Calculated properties

| Crystal | Symmetry | Functional | Result |
|---|---|---|---|
| Au₂HfS₃ | C2/m | r2SCAN+rVV10 | cell volume V 547.9 Å³; number of atoms in the cell 24 |
| orthorhombic lutetium chromite | - | r²SCAN | conventional cell volume (20 atoms) 212.0 Å³ |
| ZrSe2 | Pca21 | WC | volume of the unit cell (12 atoms) 271.2 Å³ |
| Ni₂CrSe₄ | C2/m | r²SCAN | cell volume V (Z = 2) 252.1 Å³ |